Simulation summary

Crystal	Space group	Functional	Remark	Result
CaPuI6	R-3, No. 148	r²SCAN+rVV10 shifted to the HSE06 gap	-	real part of the refractive index at 589 nm with the electric field perpendicular to c 2.10; c-axis refractive index at 589 nm 1.63
C9H15NO3	P2_1, No. 4	r²SCAN+rVV10 shifted to the HSE06 gap	-	refractive index at 589 nm in a direction 33° from the a axis 1.56; b-axis refractive index at 589 nm 1.58; principal refractive index at 589 nm (axis inclined 33° to c) 1.64
scheelite scandium vanadate	-	r²SCAN shifted to the HSE06 gap	-	real part of the refractive index at 589 nm with the electric field perpendicular to c 2.47; c-axis refractive index at 589 nm 2.27
Rb3BeF5	I4/mcm, No. 140	r²SCAN shifted to the HSE06 gap	-	real part of the refractive index at 589 nm with the electric field perpendicular to c 1.43; c-axis refractive index at 589 nm 1.44
GaOF	P4_12_12, No. 92	r²SCAN shifted to the HSE06 gap	-	real part of the refractive index at 589 nm with the electric field perpendicular to c 1.66; c-axis refractive index at 589 nm 1.71
C19H24Cl2N2O9	P1, No. 1	r²SCAN+rVV10 shifted to the HSE06 gap	-	principal refractive index at 589 nm (axis inclined 54° to c) 1.61; principal refractive index at 589 nm (35° from b) 1.74; refractive index at 589 nm in a direction 29° from the a axis 1.83
Tl3YNp2Se6	C2/m, No. 12	r²SCAN+rVV10 shifted to the HSE06 gap	-	index of refraction at 589 nm for light polarized perpendicular to the ab-plane 2.86; b-axis refractive index at 589 nm 3.31; a-axis refractive index at 589 nm 3.31
Ti2Pt8Zn3InGa2	I4/mmm, No. 139	DFT-PBEsol	doubtful: two programs disagree under PBEsol	refractive index at 589 nm 4.233; refractive index at 193 nm 1.551
Ra2YO3Cl	P4/nmm, No. 129	r²SCAN shifted to the HSE06 gap	-	real part of the refractive index at 589 nm with the electric field perpendicular to c 1.92; c-axis refractive index at 589 nm 1.94
PbInBr2Cl	Cmcm, No. 63	r²SCAN+rVV10 shifted to the HSE06 gap	-	a-axis refractive index at 589 nm 2.52; b-axis refractive index at 589 nm 2.42; c-axis refractive index at 589 nm 2.34
ScIrCl6	C2, No. 5	r²SCAN+rVV10 shifted to the HSE06 gap	-	index of refraction at 589 nm for light polarized perpendicular to the ab-plane 2.02; a-axis refractive index at 589 nm 2.12; b-axis refractive index at 589 nm 2.12
La5InSe8	I-4, No. 82	r²SCAN+rVV10 shifted to the HSE06 gap	-	real part of the refractive index at 589 nm with the electric field perpendicular to c 3.32; c-axis refractive index at 589 nm 3.31
Bi2RhS4Cl	C2/m, No. 12	r²SCAN+rVV10 shifted to the HSE06 gap	-	index of refraction at 589 nm almost perpendicular to the ab-plane 3.47; refractive index at 589 nm in a direction 3° from the a axis 4.14; b-axis refractive index at 589 nm 5.14
MgGa2Br8	C2/m, No. 12	r²SCAN+rVV10 shifted to the HSE06 gap	-	b-axis refractive index at 589 nm 1.85; refractive index at 589 nm in a direction 43° from the a axis 1.91; principal refractive index at 589 nm (axis inclined 41° to c) 1.92
Cs2PbNb6Cl18	R-3, No. 148	r²SCAN+rVV10 shifted to the HSE06 gap	-	real part of the refractive index at 589 nm with the electric field perpendicular to c 1.99; c-axis refractive index at 589 nm 2.08
K3Hg2Cl7	I4/mmm, No. 139	r²SCAN+rVV10 shifted to the HSE06 gap	-	real part of the refractive index at 589 nm with the electric field perpendicular to c 1.90; c-axis refractive index at 589 nm 1.89